First-principles data

Cu<sub>6</sub>InSn (space group P-6m2) (1/1 superlattice) was studied in PBEsol+D3, where its calculated E<sub>g</sub> equals 0.0 eV.
Within HSE06 hybrid DFT, NaTlRuBr6 (space group C2) is found to have a calculated E<sub>g</sub> of 1.2 eV.
Within r2SCAN meta-GGA, Hf<sub>4</sub>InN (space group P2/m) is found to have a calculated E<sub>g</sub> of 0.0 eV.
Within HSE06 hybrid DFT, As2O5 (space group P21/c) is found to have a calculated E<sub>g</sub> of 3.3 eV.